crystal & space group & case & method & result \\
\hline
NbSe$_{2}$I$_{2}$ & C2/m & temperature: 600, bands: hse06, carriers: electrons, doping: 19 & AMSET without the carriers' screening of phonons (r2SCAN's bands fitted to HSE06's, with spin-orbit coupling) & S (AMSET, n$_{e}$ = 10¹⁹ cm⁻³, T = 600 K) -500 μV/K; n-type PF_max at 600 K calculated with AMSET 12.2 μW/(cm K²); peak n-type thermoelectric power factor S²σ at 600 K along the most favorable axis, from AMSET 27.3 μW/(cm K²); AMSET peak σS² along the most favourable axis divided by σS² along the least favourable axis at equal n-type doping and 600 K 11.8; maximum figure of merit zT under electron doping at 600 K using an assumed lattice thermal conductivity 0.54 \\
Sb$_{2}$TeSe$_{2}$ & R$\bar{3}$m & - & AMSET without the carriers' screening of phonons (r2SCAN's bands fitted to HSE06's, with spin-orbit coupling) & S (AMSET, n$_{e}$ = 10¹⁹ cm⁻³, T = 600 K) -257 μV/K; polar optical phonon scattering rate of electrons in the pure crystal at 600 K 66.5 per ps; POP share of the total electron scattering rate at 600 K (pure crystal) 90 %; AMSET n-type conductivity at 600 K for n = 10¹⁹ cm⁻³ 195 S/cm \\
PbSb$_{2}$Te$_{4}$ & R$\bar{3}$m & - & AMSET without the carriers' screening of phonons (r2SCAN's bands fitted to HSE06's, with spin-orbit coupling) & S (AMSET, n$_{e}$ = 10¹⁹ cm⁻³, T = 600 K) -220 μV/K; polar optical phonon scattering rate of electrons in the pure crystal at 600 K 47.9 per ps; POP share of the total electron scattering rate at 600 K (pure crystal) 91 %; AMSET n-type conductivity at 600 K for n = 10¹⁹ cm⁻³ 335 S/cm \\